{"compound": "Sn3Ge2", "space_group": "Imm2", "method": "GGA-PBEsol", "volume of the unit cell (20 atoms) [Å³]": 592.0}
{"compound": "Ir2Ni2GeSi", "space_group": "P4/mmm, No. 123", "method": "GGA-PBEsol", "volume of the unit cell [Å³]": 167.9, "number of formula units Z": 2, "volume per atom [Å³]": 13.99}
{"compound": "orthorhombic MnP", "space_group": "Pnma", "method": "SevenNet-0 (machine-learned potential)", "volume of the unit cell (Z = 4) [Å³]": 94.55}
{"compound": "Fe4Co5Ga", "space_group": "R-3m", "method": "r²SCAN", "volume of the unit cell (hexagonal axes) [Å³]": 344.1, "number of formula units Z": 3}